{"formula": "monoclinic SiGe", "sg": "Cm, #8", "xc": "r2SCAN", "volume of the unit cell [Å³]": 256.9, "number of formula units Z": 6}
{"formula": "monoclinic ZnSnO2 (zinc tin oxide)", "sg": "P21/m, #11", "xc": "rev-vdW-DF2", "volume of the unit cell (Z = 2) [Å³]": 123.2, "volume per atom [Å³]": 15.40}
{"formula": "Fe2CoAuN", "sg": "P4/mmm", "xc": "OFR2", "volume of the unit cell (Z = 1) [Å³]": 56.07, "volume per atom [Å³]": 11.21}
{"formula": "trigonal KAu3S2 (potassium gold sulfide)", "sg": "P-3m1, #164", "xc": "HSEsol", "volume of the unit cell (6 atoms) [Å³]": 161.3, "volume per atom [Å³]": 26.88}
{"formula": "monoclinic SnPtSe4 (tin platinum selenide)", "sg": "P2/c, #13", "xc": "rev-vdW-DF2", "volume of the unit cell (Z = 2) [Å³]": 288.2}
{"formula": "trigonal NiHfTe4 (nickel hafnium telluride)", "sg": "P-3m1, #164", "xc": "r2SCAN+rVV10", "volume of the unit cell (Z = 8) [Å³]": 1272}
{"formula": "anti-K2NiF4-type Ca4As2O", "xc": "r2SCAN", "volume of the unit cell (14 atoms) [Å³]": 318.5}
{"formula": "rhombohedral Mg2InN (magnesium indium nitride)", "sg": "R-3m, #166", "xc": "OFR2", "volume of the unit cell (hexagonal axes, Z = 3) [Å³]": 199.3, "volume per atom [Å³]": 16.60}
{"formula": "cubic Cu6Ba8I2O15", "sg": "Fm-3m, #225", "xc": "r2SCAN+U", "volume of the unit cell [Å³]": 4102, "number of atoms in the cell": 248}
{"formula": "K2AuPuO6", "sg": "I4/mmm", "xc": "r2SCAN+U", "volume of the unit cell [Å³]": 309.6, "number of formula units Z": 2, "volume per atom [Å³]": 15.48}
{"formula": "orthorhombic HfCoSi4 (hafnium cobalt silicide)", "sg": "Amm2, #38", "xc": "PBEsol", "volume of the unit cell (Z = 2) [Å³]": 164.9}
{"formula": "trigonal Be3Cd3S2Se4", "sg": "P3m1, #156", "xc": "r2SCAN", "volume of the unit cell (Z = 1) [Å³]": 259.8}